DFT results

triclinic Br2IInK in P1 by hybrid DFT (HSE06) => volume of the conventional unit cell 401.3 Å³, number of formula units Z 2, volume per atom 40.13 Å³